Computed values

At the r2SCAN+U level, MnNiMg30O32 in P4/mmm shows a depth of the opposite-spin VBM below the overall VBM of 1.45 eV and an opposite-spin conduction band edge above the CBM of 0.77 eV. At the r2SCAN meta-GGA level, Cu3Er2KSe5 in Cmcm shows an E_form of -1.31 eV/atom. At the r2SCAN meta-GGA level, Zr3Ga4O12 (110) in P4/nbm shows a specific surface energy of 1.37 J m-2. According to DFT (PBEsol), TiCo2Sn in P4/mmm (+0.5% biaxial strain in the (001) plane) has a min. optical phonon freq. at Γ (imag. as negative) of 136.6 cm-1.